Computed values

When Sb1 Se2 (space group C2/m) is calculated with HSE06 + SOC, the undoped carriers of each sign (600 K) is 1.7e+15 per cm³ and the undoped carriers of each sign (900 K) is 1.4e+17 per cm³.

When TiSiC2 (space group P-4m2) is calculated with PET-OMAD-S (machine-learned potential), the energy of formation is 0.0 eV/atom.

When La3 O7 W1 (space group P2_1/m) is calculated with r²SCAN+U shifted to the HSE06 gap, the computed onset above band gap is 0.93 eV, the onset of direct absorption at 10 per μm is 2.80 eV, the direct absorption at 589 nm is 0.063 per μm and the efficiency of an ideal solar cell 0.5 μm thick by direct absorption is 10.6 %.

When La2S2Te (space group P-3m1) is calculated with r2SCAN meta-GGA, the lowest optical phonon at the zone centre (negative if imaginary) is 76.54 cm⁻¹, the mean lattice thermal conductivity at 300 K is 4.292 W/(m K), the lattice thermal conductivity across the c axis at 300 K is 4.161 W/(m K), the lattice thermal conductivity along the c axis at 300 K is 4.554 W/(m K) and the mean lattice thermal conductivity at 300 K with a single isotope of each element is 4.349 W/(m K).